At the DFT-r2SCAN level, Fe6AlGe in P4/mmm shows a vibrational free energy (50 K) of 41 meV/atom, a vibrational free energy (100 K) of 39 meV/atom, a vibrational free energy (200 K) of 26 meV/atom, a vibrational free energy (298 K) of 3 meV/atom, a vibrational free energy (600 K) of -107 meV/atom and a vibrational free energy (1000 K) of -313 meV/atom.

At the DFT-PBEsol level, MnFe₃Se₄ in P-42m, no. 111 shows a density of states within about 0.4 eV of the Fermi level of 0.968 states/eV per atom, a spin polarisation near the Fermi level of -27.66 % and a largest spin moment on one atom of 2.285 μB.

At the DFT-r2SCAN level, IrZn₃ in Pmmn, no. 59 (remark: metallic, and in good metals electrons carry most of the heat) shows a bulk over shear modulus of 3.25, a longitudinal sound speed of 4.30 km/s, a transverse sound speed of 2.01 km/s, a mean sound speed of 2.26 km/s, a Debye temperature of 281 K and a minimum lattice thermal conductivity of 0.81 W/(m K).

According to DFT-r2SCAN, LaSb₂O in Pmn2₁, no. 31 has a mean ε2 of the transitions between bands from 800 to 2500 nm of 40.7, a mean absorption of a small sphere in water from 700 to 1350 nm of 2.1 μm² per μm³ and a mean absorption of a small sphere in water from 400 to 700 nm of 15.2 μm² per μm³.

According to MS-PBEl, ordered Ba₀.₅Ca₀.₅N₂ in C2, no. 5 has a volume of 16 Å³ per atom.

At the r2SCAN + SOC level, SrAu₂P₄ in Fddd, no. 70 (remark: The undoped crystal's own electrons and holes change the coefficient by 10 μV/K or more up to 10¹⁸ per cm³ at 300 K, up to 10¹⁹ at 600 K and up to 10²⁰ at 900 K, and the second set's often at heavier doping and lower temperature too. Those values hang on the gap, and on giving electrons and holes the same relaxation time. r2SCAN usually makes a gap too narrow. HSE06 gives these bands a gap of 0.45 eV) shows a undoped conductivity over relaxation time (300 K) of 0.073 ×10¹⁸ per Ω m s, a undoped conductivity over relaxation time (600 K) of 1.4 ×10¹⁸ per Ω m s and a undoped conductivity over relaxation time (900 K) of 5.0 ×10¹⁸ per Ω m s.

According to DFT-r2SCAN, Ca₄Cu₂Au₅ in P2/m, no. 10 has a mean Bader basin volume (Ca) of 13.7 Å³, a mean Bader basin volume (Cu) of 20.3 Å³ and a mean Bader basin volume (Au) of 29.2 Å³.

At the DFT-r2SCAN level, Ba₂Ir₄Sn₅ in Cmcm, no. 63 shows a nearest neighbours (Ir–Sn) of 2.55 Å and a nearest neighbours (Ba–Sn) of 3.53 Å.

According to r2SCAN + SOC, electron transport in C₁₆H₂₄AgKN₄O₁₂ in I4/m, no. 87 (remark: The electrons are so heavy that they may hop rather than move in bands, which the calculation assumes) has a Seebeck coefficient at 900 K (doping 1e+18 per cm³) of -709 μV/K, a Seebeck coefficient at 900 K (doping 1e+19 per cm³) of -510 μV/K, a Seebeck coefficient at 900 K (doping 1e+20 per cm³) of -310 μV/K and a Seebeck coefficient at 900 K (doping 1e+21 per cm³) of -88 μV/K.

According to DFT-r2SCAN, RbCr₃S₃ in P6₃/m, no. 176 (at a temperature of 600 K) has a frequency below which heat is carried in 100 nm grains (50%) of 99 cm-1 and a frequency below which heat is carried in 100 nm grains (90%) of 197 cm-1.

At the DFT-r2SCAN level, La2Au3GaAl4 in P-4m2 shows an interband ε2 (3 eV) of 12 and an interband ε2 (5 eV) of 7.9.

At the DFT-r2SCAN level, Ta₂Ru₃Sn₂ in R3m, no. 160 (remark: signs depend on the cell's orientation) shows an electrons' part of the Pockels coefficient (r33) of -1.64 pm/V, an electrons' part of the Pockels coefficient (r51) of 0.38 pm/V, an electrons' part of the Pockels coefficient (r13) of 0.36 pm/V and an electrons' part of the Pockels coefficient (r22) of -0.09 pm/V.

At the MACE-MPA-0 (machine-learned potential) level, Mg₂Zn₄Se₄STe in Cm, no. 8 shows an energy of formation of -0.8 eV per atom.

At the DFT-r2SCAN level, Pd9Al2Sn in P4/mmm shows a plasma frequency of 4.10 eV, a rms Fermi velocity of 3.64 ×10⁵ m/s, a resistivity times mean free path of 12.4 ×10⁻¹⁶ Ω m², a lowest plasma frequency of 3.82 eV, a highest plasma frequency of 4.23 eV and a resistivity times mean free path along best axis of 12.2 ×10⁻¹⁶ Ω m².

According to GW (G0W0@PBEsol), Hf₂SiGeO₈ in C222, no. 21 has a calculated smallest direct gap of 5.525 eV.

According to DFT-r2SCAN, Ba3Al2N4 in Pnna (at 600 K) has a median speed (heat carriers along the best direction) of 2.9 km/s and a median lifetime (heat carriers along the best direction) of 0.58 ps.

According to EAM (force field), Pt₂Cu₅Ni in I4/mmm, no. 139 (biaxial ε∥ = +1%, (100) plane) (remark: without LO-TO splitting) has a top optical phonon of 281 cm⁻¹.

At the DFT-r2SCAN level, V5MoRu2 in I4/mmm shows a shear modulus of 108 GPa, a Young's modulus of 284 GPa, a Poisson ratio of 0.31, a density of 8.52 g/cm³, a hydrostatic bulk modulus of 250 GPa and a universal anisotropy index of 0.46.

According to DFT-r2SCAN, Ti₄Mn₃Ru in P4/mmm, no. 123 has a unscreened plasma energy of free electrons of 4.24 eV, a least unscreened plasma energy over polarisations of 2.91 eV, a lowest plasmon of 10.14 eV, a sunlight absorbed by an opaque piece of 43 %, a daylight through a 10 nm film of 22 % and a width of hyperbolic range of 0.00 eV.

According to DFT-r2SCAN, Zn incorporated on the Pd sublattice in RhCoPd₂As₂ in P-4m2, no. 115 (1 out of 8) has a lattice constant a of 3.817 Å, a lattice constant c of 6.068 Å, a mean distance from the doped site to its nearest neighbour of 2.469 Å and a change in volume per atom of 0.516 %.

According to DFT-r2SCAN, Ca2Zn5Si in Cmcm has a plasma frequency of 3.73 eV, a rms Fermi velocity of 4.46 ×10⁵ m/s, a resistivity times mean free path of 16.9 ×10⁻¹⁶ Ω m², a lowest plasma frequency of 3.12 eV, a highest plasma frequency of 4.27 eV and a resistivity times mean free path along best axis of 14.1 ×10⁻¹⁶ Ω m².

At the r2SCAN+rVV10 shifted to the HSE06 gap level, Tl3Re2NBr10 in I4/mmm shows a refractive index at 589 nm (across c) of 2.63 and a refractive index at 589 nm (along c) of 2.60.

At the DFT-HSE06 level, interstitial Be in SrBe3O4 in P-62c shows a transition level above valence band (+2/+1) of 3.47 eV, a transition level below conduction band (+2/+1) of 2.26 eV, a transition level above valence band (+1/0) of 3.90 eV, a transition level below conduction band (+1/0) of 1.82 eV, a transition level above valence band (0/-1) of 5.36 eV and a transition level below conduction band (0/-1) of 0.37 eV.

According to r2SCAN+rVV10, Rb2TiCl5F in I4mm has an electrons per atom (filled shells, F 2p) of 5.5 and a band centre from the valence band top (filled shells, F 2p) of -3.81 eV.